| compound | symmetry | case | functional | result | experiment |
|---|---|---|---|---|---|
| BN | P63/mmc, hexagonal | temperature: 300, bands: hse06, carriers: holes, doping: 19 | AMSET (r2SCAN's bands fitted to HSE06's, with spin-orbit coupling) | hole mobility at 300 K (AMSET) 187 cm² V⁻¹ s⁻¹; hole drift mobility along the second-best axis at T = 300 K from AMSET 261 cm² V⁻¹ s⁻¹; inverse hole lifetime due to polar phonons in the impurity-free crystal at 300 K 1.4 per ps; hole mobility at p = 10¹⁹ cm⁻³ and 300 K (AMSET) 23 cm² V⁻¹ s⁻¹; thermoelectric power from AMSET for 10¹⁹ holes/cm³ at 300 K 547 μV/K; p-type PF_max (AMSET, 300 K) 67.1 μW/(cm K²) | hole mobility 20 cm²/(V s) (hexagonal (h-BN)) |
| TiO2(B) | - | temperature: 300, bands: hse06, carriers: holes, doping: 19 | AMSET (r2SCAN's bands fitted to HSE06's, without spin-orbit coupling) | hole mobility at 300 K (AMSET) 9 cm² V⁻¹ s⁻¹; hole drift mobility along the second-best axis at T = 300 K from AMSET 7 cm² V⁻¹ s⁻¹; relative contribution of polar optical phonons to hole scattering in the pure crystal at 300 K 78 %; inverse hole lifetime due to polar phonons in the impurity-free crystal at 300 K 32.2 per ps; hole mobility at p = 10¹⁹ cm⁻³ and 300 K (AMSET) 7 cm² V⁻¹ s⁻¹; electrical conductivity σ computed with AMSET for 10¹⁹ cm⁻³ hole doping at 300 K 12 S/cm | - |